Simulation summary

Calculations on ScInVCl6 (P-31c, #163) with r2SCAN + SOC yield a magnetocrystalline energy of -0.012 meV per magnetic atom.

With r2SCAN+rVV10 with HSE06 band edges, we obtain for Au(001) on top of X1 oxyorthosilicate-structured La2SiO5(−101) an electron Schottky barrier of 3.47 eV.

With HSE, we obtain for Li2SnO3 (Cmmm) (+2.4% uniaxial strain along [100]) (remark: without LO-TO splitting) a highest optical phonon frequency at Γ of 646 cm-1.

Calculations on Al2Ti6N9H2 (P-3m1) (spin-orbit: if heavy) with isotropic Eliashberg theory in r2SCAN yield a superconducting T_c within the isotropic approximation to Eliashberg theory of 7.3 K.

Calculations on Y2Ni3Cu4 (Fmmm) with r²SCAN yield an interband contribution to ε_2 at 3 eV of 13 and an interband contribution to ε_2 at 5 eV of 7.2.

With r2SCAN+rVV10, we obtain for alpha-Ce(SO4)2·4H2O a formation enthalpy of -1.58 eV per atom.

With HSE06 + SOC, we obtain for p-type conduction in Pb3Mg3(TeO6)(PO4)2 (P321, #150) a Seebeck coefficient at 600 K and a carrier concentration of 1e+18 cm⁻³ of 720 uV/K, a Seebeck coefficient at 600 K and a carrier concentration of 1e+19 cm⁻³ of 522 uV/K, a Seebeck coefficient at 600 K and a carrier concentration of 1e+20 cm⁻³ of 326 uV/K and a Seebeck coefficient at 600 K and a carrier concentration of 1e+21 cm⁻³ of 140 uV/K.

With r²SCAN, we obtain for ZrTaAg (P4/nmm, #129) a free-carrier plasma energy without interband screening of 4.64 eV, a lowest unscreened intraband plasma energy over electric-field directions of 3.82 eV, a lowest plasmon excitation energy of 12.81 eV, a total solar absorptance of an opaque surface of 42 %, a visible light transmission (VLT) through a 10 nm film of 17 % and a width of the hyperbolic region of 0.00 eV.

Calculations on YSiF7 (P21) (at 300 K) with r²SCAN yield a lattice thermal conductivity (k_L) of 2.4 W/m·K, an isotopically pure lattice thermal conductivity of 2.4 W/m·K, a lattice thermal conductivity κ_L for 100 nm grains of 2.1 W/m·K, a lattice thermal diffusivity α_L of 0.93 mm²/s, a heat capacity at constant volume (C_v) of 2.57 MJ/(m³ K) and an anharmonic phonon linewidth as a percentage of phonon frequency (weighted by heat capacity) of 3.0.

With r²SCAN, we obtain for BaAu9Bi2 (R-3m) a L* of 79, a colour parameter a* of -2, a b* (CIELAB color) of 3 and a CIELAB chroma C* of 4.

Calculations on CuGa3O5 (P21, #4) with r²SCAN yield a volume per atom of 10.8 Å³/atom.

Calculations on a neutral Au-on-Pt antisite (site 3 of 3) in La4Pt3Au (Pmm2, #25) (32-atom cell, from the pure elements) with r²SCAN yield a formation energy of 0.65 eV.

With r2SCAN with HSE06 band edges, we obtain for a missing Mg atom in MgPdPt2O6 (Cmmm, #65) (in equilibrium with the phases into which the crystal would decompose) (remark: further charges may be stable) a formation energy with the Fermi level at midgap of 2.49 eV.

With GGA-PBEsol, we obtain for Heusler GdPd2In (+2% biaxial strain in the (001) plane, other dimensions held) a lowest optical-branch frequency at the BZ center (negative for an imaginary mode) of 58.32 cm-1.

Calculations on Co84B16 glass with r²SCAN (remark: a learned potential made the glass) yield a c_v (harmonic, 100 K) of 0.231 J g⁻¹ K⁻¹, a c_v (harmonic, 150 K) of 0.321 J g⁻¹ K⁻¹, a c_v (harmonic, 200 K) of 0.374 J g⁻¹ K⁻¹, a c_v (harmonic, 250 K) of 0.406 J g⁻¹ K⁻¹, a c_v (harmonic, 300 K) of 0.427 J g⁻¹ K⁻¹ and a c_v (harmonic, 400 K) of 0.450 J g⁻¹ K⁻¹.

Calculations on RbSmO2 (R-3m, #166) with r²SCAN (remark: without LO-TO splitting) yield a highest optical phonon frequency at Γ of 460 cm-1.